Calculated properties

Within SevenNet-0 (machine-learned potential), rhombohedral Pd₃Sn₄ (R-3m, no. 166) is found to have a volume of the conventional unit cell (hexagonal axes) of 458.3 Å³ and a number of formula units Z of 3. rhombohedral caesium oxide (R-3m, no. 166) was studied in PBE, where its volume of the conventional unit cell (hexagonal axes, 9 atoms) equals 353.2 Å³. hexagonal Al₃Si₂Y₃Zn (P-62m, no. 189) was studied in r2SCAN+SOC, where its volume of the conventional unit cell (9 atoms) equals 175.9 Å³. tetragonal NaOH·2H₂O (I4mm, no. 107) was studied in r2SCAN+rVV10, where its volume of the conventional unit cell (18 atoms) equals 138.4 Å³ and its volume per atom equals 7.690 Å³. Within r2SCAN, tetragonal CdPt₅Sb (P4/mmm, no. 123) is found to have a volume of the conventional unit cell (Z = 1) of 122.1 Å³. HfZrNO (R3m) was studied in MACE-MPA-0 (machine-learned potential), where its volume of the conventional unit cell (hexagonal axes, 12 atoms) equals 148.1 Å³ and its volume per atom equals 12.34 Å³. hexagonal AsClHg₃S₄ (P6₃mc, no. 186) was studied in RPBE (remark: it relaxed far from the starting structure), where its volume of the conventional unit cell equals 641.9 Å³ and its number of formula units Z equals 2. Within PBEsol, triclinic Au₄InPd (P-1, no. 2) is found to have a volume of the conventional unit cell (6 atoms) of 102.4 Å³. RbCuS (P63/mmc) was studied in HSE06, where its volume of the conventional unit cell equals 142.7 Å³ and its number of atoms in the cell equals 6. Within r2SCAN+U+rVV10, triclinic Ge₂I₂₄Mn₁₃ (P1, no. 1) is found to have a volume of the conventional unit cell of 2620 Å³ and a number of formula units Z of 2. Within SG4, monoclinic Na₂SbScSe₄ (P2/m, no. 10) is found to have a volume of the conventional unit cell (Z = 1) of 190.9 Å³. Within LDA, orthorhombic Hf₂N₅Ti₂Zr (Imm2, no. 44) is found to have a volume of the conventional unit cell of 210.9 Å³ and a number of formula units Z of 2. Pd (Fm-3m) was studied in LAK, where its volume of the conventional unit cell equals 65.39 Å³ and its number of atoms in the cell equals 4. Within PBEsol, trigonal CuInNi₂Sb (P3m1, no. 156) is found to have a volume of the conventional unit cell of 77.78 Å³, a number of atoms in the cell of 5 and a volume per atom of 15.56 Å³. tetragonal SrS·2H₂O (P4mm, no. 99) was studied in r2SCAN, where its volume of the conventional unit cell (Z = 1) equals 90.96 Å³. Within PBEsol, NbO (P4/nmm) is found to have a volume of the conventional unit cell (Z = 2) of 45.47 Å³.